Computed values

* ordered Ga<sub>0.5</sub>Al<sub>0.5</sub>P<sub>0.5</sub>Sb<sub>0.5</sub> (No. 156): MACE-MPA-0 (machine-learned potential) unit-cell volume 100.1 Å³, number of atoms in the cell 4
* Sr<sub>2</sub>SnSb<sub>2</sub> (No. 36): MACE-MPA-0 (machine-learned potential) unit-cell volume 704.6 Å³, number of atoms in the cell 20, volume per atom 35.23 Å³
* In<sub>6</sub>Se<sub>7</sub> (No. 11): DFT-r2SCAN unit-cell volume (26 atoms) 686.1 Å³, volume per atom 26.39 Å³
* Pt<sub>5</sub>Tl (No. 65): HISS unit-cell volume 191.7 Å³, number of atoms in the cell 12
* MoWB (No. 127): DFT (LDA) unit-cell volume (Z = 4) 142.2 Å³
* Mo4PdAu (Pmma): DFT-r2SCAN unit-cell volume 189.4 Å³, number of atoms in the cell 12, volume per atom 15.78 Å³
* ordered Mg<sub>0.5</sub>Cd<sub>0.5</sub>Ag (No. 123): DFT-PBEsol unit-cell volume 71.64 Å³, number of atoms in the cell 4
* Au<sub>2</sub>ZnSnO<sub>4</sub> (No. 164): DFT (LDA) unit-cell volume 107.6 Å³, number of atoms in the cell 8
* CaCu2Ag2 (I4/mmm): DFT-PBEsol unit-cell volume (Z = 2) 181.5 Å³
* Ti<sub>2</sub>MoGa<sub>2</sub> (No. 127): DFT-PBEsol unit-cell volume (Z = 2) 154.2 Å³, volume per atom 15.42 Å³
* La<sub>3</sub>Au<sub>4</sub>Sn<sub>2</sub> (No. 12): DFT-PBEsol unit-cell volume 440.2 Å³, number of formula units Z 2
* HgTe (mercury telluride) (No. 154): PET-OMAD-S (machine-learned potential) unit-cell volume (6 atoms) 179.2 Å³, volume per atom 29.87 Å³
* ZrNb<sub>2</sub>O<sub>7</sub> (No. 15): DFT-r2SCAN unit-cell volume (Z = 4) 495.6 Å³
* 3C-silicon carbide (No. 216): DFT (LDA) unit-cell volume 81.64 Å³, number of formula units Z 4
* Cd6HfO8 (Fm-3m): AM05 unit-cell volume 831.4 Å³, number of formula units Z 4
* Ge<sub>6</sub>Se<sub>5</sub>Te (No. 12): BLYP unit-cell volume (24 atoms) 661.3 Å³